Task: estimate the r2SCAN+rVV10 result for MgGeN$_2$(100) [Pna2$_1$] covered by ZrSi$_2$(010) [Cmcm].
Answer: shortest interfacial contact distance 2.10 Å

Q: What does r2SCAN+rVV10 give for Pnma Pt2Ge3(100) on P63mc CdS(10-10)?
A: The shortest interfacial contact distance is 2.36 Å.

Q: What does r2SCAN+rVV10 give for Tb$_2$O$_2$Te(101) [I4/mmm] covered by SiO$_2$(110) [I$\bar{4}$2d]?
A: The shortest interfacial contact distance is 1.62 Å.

Q: What does r2SCAN+rVV10 give for KLuS$_2$(10$\bar{1}$4) [R$\bar{3}$m] covered by PtCoO$_2$(01$\bar{1}$2) [R$\bar{3}$m]?
A: The shortest interfacial contact distance is 2.16 Å and the interfacial dipole shift is 1.30 eV.

Q: What does r2SCAN+rVV10 give for FeAs$_2$(101) [Pnnm] covered by TaN(10$\bar{1}$0) [P$\bar{6}$m2]?
A: The shortest interfacial contact distance is 1.98 Å and the interfacial dipole shift is 0.89 eV.